First-principles data

Au3 Mg2 Pd3 [Pmm2, no. 25], 1 + 1 superlattice
functional: r2SCAN
average bond length from Au to its 12 closest atoms: 2.845 Å